Simulation summary

| Compound | Space group | Functional | Remark | Result |
|---|---|---|---|---|
| W3Mo on amorphous ZrO2 | - | r2SCAN with HSE06 band edges | a learned potential made the glass; doubtful | Schottky barrier Φ_p 3.869 eV |
| AgRuF6 | P-31c | r2SCAN | - | ΔE_f -1.85 eV atom⁻¹ |